Calculated properties

Task: estimate the LDA result for Pb2CdS3 (Immm).
Answer: elastic Debye temperature 239.4 K

Task: estimate the r2SCAN+rVV10 result for Bi2La4N2Se (C2/m).
Answer: colour CIELAB (L*) 62, colour CIELAB (a*) 1, colour CIELAB (b*) -4 and colour CIELAB (C*) 4

Task: estimate the r2SCAN result for Mg2ZnP2 (P3m1).
Answer: energy above hull 15 meV/atom, cohesive energy 2.97 eV/atom and density 3.19 g/cm³

Q: What does HSE06 give for the P_Se defect in 2H-tungsten diselenide (P63/mmc) (remark: shallow levels aren't counted)?
A: The highest stable charge is 0 e and the lowest stable charge is -1 e.

Task: estimate the r2SCAN result for Pt8Sn (I4/mmm).
Answer: permittivity at 633 nm (ε1) -11 and permittivity at 633 nm (ε2) 22

Task: estimate the r2SCAN result for a (100)-oriented surface of Ni4ZrMg (F-43m) (without spin polarization).
Answer: surface energy 2.13 J/m2

Task: estimate the r2SCAN result for Mg2CuGa8 (P4/mmm).
Answer: shear modulus 12.4 GPa, Young's modulus 34.9 GPa, Poisson ratio 0.41, density 5.84 g/cm³, hydrostatic bulk modulus 63.5 GPa and universal anisotropy index 0.91

Task: estimate the HSE06 with spin–orbit coupling result for holes in pyrite-type RuS2 (Pa-3).
Answer: highest power factor over relaxation time (300 K) 57 ×10¹⁰ W/(m K² s), highest power factor over relaxation time (600 K) 77 ×10¹⁰ W/(m K² s) and highest power factor over relaxation time (900 K) 81 ×10¹⁰ W/(m K² s)